With r2SCAN meta-GGA, we obtain for B2 TiCo [Pm-3m] a density of states within about 0.2 eV of the Fermi level of 0.597 states/eV per atom, a mean Fermi velocity of 4.184 10⁵ m/s, a spin polarisation near the Fermi level of 65.64 % and a largest spin moment on one atom of 1.376 μB.
With optB86b-vdW, we obtain for Ir2P2Sr [#139] (+3% uniaxial deformation along [110]) a density of states within about 0.2 eV of the Fermi level of 0.433 states/eV per atom, an energy relative to the unstrained cell of 12.31 meV/atom and a uniaxial stress, positive in tension of 7.049 GPa.
With r2SCAN+SOC, we obtain for Nb2Ru [#140] (in the unit cell of Nb2Fe) a density of states within about 0.2 eV of the Fermi level of 0.942 states/eV per atom.
With r2SCAN meta-GGA, we obtain for ILaO4P2 [#123] a density of states within about 0.2 eV of the Fermi level of 0.267 states/eV per atom.
Calculations on RuPd2NiGe2 [P-4m2] (+1.5% uniaxial strain along [001], other dimensions held) with DFT (PBEsol) yield a density of states within about 0.2 eV of the Fermi level of 0.799 states/eV per atom, an energy relative to the unstrained cell of 2.918 meV/atom and a uniaxial stress, positive in tension of 4.282 GPa.
Calculations on InTe2 [#164] (+1% (10-10) biaxial strain) with r2SCAN meta-GGA yield a density of states within about 0.2 eV of the Fermi level of 0.588 states/eV per atom, a mean Fermi velocity of 7.090 10⁵ m/s, an energy relative to the unstrained cell of 1.317 meV/atom and a mean in-plane stress, positive in tension of 0.685 GPa.
Calculations on GaTl2Zr [#139] with SCAN yield a density of states within about 0.2 eV of the Fermi level of 0.314 states/eV per atom and a mean Fermi velocity of 7.488 10⁵ m/s.
Calculations on Au2MgSn [#225] with r2SCAN+rVV10 yield a density of states within about 0.2 eV of the Fermi level of 0.257 states/eV per atom and a mean Fermi velocity of 11.79 10⁵ m/s.